Calculated properties

When L12-ordered Fe3Pt (ε_biax = +1.2% in the (110) plane) is calculated with r2SCAN meta-GGA, the lowest optical phonon at the zone centre (negative if imaginary) is 113.3 cm⁻¹.
We ran DFT-LDA on ordered PbS0.25Se0.5Te0.25 (P4/mmm) (ε_biax = +1% in the (001) plane) and found that its lowest optical phonon at the zone centre (negative if imaginary) is -63.73 cm⁻¹.
We ran r2SCAN meta-GGA on AlAs3Ga7N5 (P3m1) (ε_biax = -4.5% in the (0001) plane) and found that its lowest optical phonon at the zone centre (negative if imaginary) is 41.86 cm⁻¹.
When CaGeHfO5 (C2/c) (ε_biax = +3% in the (001) plane) is calculated with DFT (PBEsol), the lowest optical phonon at the zone centre (negative if imaginary) is 41.76 cm⁻¹, the mean electronic relative permittivity is 3.826 and the long-wavelength refractive index (mean over directions) is 1.956.
When PbRh10Sn (C2/m) (uniaxial [100] strain of -1%) is calculated with PET-OMat-S (machine-learned potential), the lowest optical phonon at the zone centre (negative if imaginary) is 69.66 cm⁻¹.
We ran r2SCAN meta-GGA on MgSn3 (Pm-3m) and found that its lowest optical phonon at the zone centre (negative if imaginary) is 13.25 cm⁻¹.
When Al5PtRh4 (P4/mmm) is calculated with DFT (PBEsol), the lowest optical phonon at the zone centre (negative if imaginary) is 57.54 cm⁻¹.
We ran HSE06 hybrid DFT on RuZn2Zr3 (P4/mmm) and found that its lowest optical phonon at the zone centre (negative if imaginary) is 85.09 cm⁻¹.